Calculated properties

DFT (PBEsol) predicts that SnGe3O8 (Cmmm) ([010] axis strained uniaxially by +2.4%) has a largest Ge–ligand distance in the first coordination shell of 2.021 angstrom and a mean transverse strain ε_trans of -0.194 %.